DFT results

## Ag4MoO4 in I-4, carriers: holes
HSE results
hole mass mh along the lowest-mass direction with the HSE06 hybrid functional: 0.09 m0
HSE06-calculated hole mass mh along the highest-mass direction: 1.11 m0
assured hole DOS mass mdh calculated with the HSE06 hybrid functional: 0.62 m0
valence-band Nv*K* at the HSE06 level: 4.7
assured hole Fermi surface complexity factor (HSE06): 4.7
minimum vertical separation between the two highest valence bands near the VBM (HSE06): 2.56 eV